Simulation summary

Crystal	Space group	Functional	Result	expt.
SrSn(PO$_{4}$)$_{2}$	C2/m, #12	HSE06	theoretical E$_{gap}$ 5.76 eV	SrSn(PO4)2 (phase not stated): optical gap = 3.76 eV (UV absorption edge, UV-Vis absorption)
CaI$_{2}$	P-62m, #189	PBEsol	direction-averaged optical dielectric constant 5.423; direction-averaged n(0) 2.329; refractive index difference n$_{e}$ − n$_{o}$ -0.021	CaI2 (P-3m1): refractive index = 1.8 (at 410 nm)